{"formula": "tetragonal KAu8Ga14", "sg": "I4mm", "xc": "r2SCAN+rVV10", "elastic shear modulus [GPa]": 17, "Young's modulus [GPa]": 48}
{"formula": "NbCoB3", "sg": "Cmcm", "xc": "PBEsol", "elastic shear modulus [GPa]": 208, "Young's modulus [GPa]": 510}